DFT results

* trigonal Sc3Tc16ZnZr4 in P3m1, trigonal: r2SCAN with the coupling to phonons Sommerfeld constant from r2SCAN with any spin-orbit coupling correction included 116.72 mJ/(mol K²)
* rhombohedral C2HfTa in R-3m, rhombohedral: Eliashberg theory (on r2SCAN's linear response, with PBEsol's spin-orbit correction) Sommerfeld constant from r2SCAN with any spin-orbit coupling correction included 4.01 mJ/(mol K²), anisotropic Migdal–Eliashberg critical temperature Tc (r²SCAN, SOC-corrected where applicable) 4.2 K, EPC constant λ 0.59, isotropic Eliashberg Tc (r2SCAN, SOC-corrected where applicable) 4.0 K, r2SCAN pairing gap variation over the Fermi surface, with spin-orbit correction if any 29 %, clean-limit London penetration depth (r2SCAN, with any spin-orbit correction) 39 nm